First-principles data

crystal & symmetry & theory & r2SCAN-calculated average linear thermal expansivity at T = 300 K [×10⁻⁶ K⁻¹] & r²SCAN mean coefficient of linear thermal expansion (CLTE) between 300 and 1000 K [×10⁻⁶ K⁻¹] & r2SCAN-calculated mean Grüneisen constant at 300 K & r2SCAN thermal pressure coefficient at 300 K [MPa/K] \\
\hline
BeB2O4 & Cc, No. 9 & r2SCAN, quasi-harmonic to first order & 3.0 & 5.7 & 0.81 & 2.15 \\
Fe4Ni3PtSi16 & P4/mmm, No. 123 & r2SCAN, quasi-harmonic to first order & 8.8 & 10.0 & 1.76 & 4.78 \\
VAs & Cmcm, No. 63 & r2SCAN, quasi-harmonic to first order & 11.0 & 11.6 & 1.40 & 3.27 \\
WGeAs & C2/m, No. 12 & r2SCAN, quasi-harmonic to first order & 6.5 & 6.9 & 1.36 & 3.12 \\